Calculations on Cu5Au4Zn (space group C2/m) with r²SCAN yield a distance between the nearest copper and gold atoms of 2.61 Å, a Cu–Cu nearest-neighbor distance of 2.65 Å and a distance between the nearest copper and zinc atoms of 2.69 Å.